| Crystal | Symmetry | System | Method | Remark | Result |
|---|---|---|---|---|---|
| CaAl2Te4 | P4/nbm, No. 125 | H_i defect | r2SCAN+rVV10 with HSE06 band edges | - | charge-state transition level (+/-) referenced to the VBM 1.20 eV; charge-state transition level (+/-) under the CBM 0.78 eV |
| indium(III) telluride (In2Te3) | I41md, No. 109 | Mg_In defect | r2SCAN+rVV10 with HSE06 band edges | further charges may be stable | charge-state transition level (0/-) referenced to the VBM 0.31 eV; charge-state transition level (0/-) under the CBM 1.60 eV |
| mullite-type Bi2Al4O9 | - | Si_Al defect, site multiplicity 4, Wyckoff letter h, frac. coords 0.15 0.66 0.5 | r2SCAN with HSE06 band edges | further charges may be stable | charge-state transition level (+/0) referenced to the VBM 3.48 eV; charge-state transition level (+/0) under the CBM 0.62 eV |
| Ca4Ta2O9 | P21/c, No. 14 | V_Ta defect, reduced coordinates (0.17, 0.51, 0.34), position 4e | r2SCAN with HSE06 band edges | - | charge-state transition level (3+/2+) referenced to the VBM 0.72 eV; charge-state transition level (3+/2+) under the CBM 4.86 eV; charge-state transition level (0/-) referenced to the VBM 1.59 eV; charge-state transition level (0/-) under the CBM 3.98 eV; charge-state transition level (-/3-) referenced to the VBM 2.52 eV; charge-state transition level (-/3-) under the CBM 3.06 eV |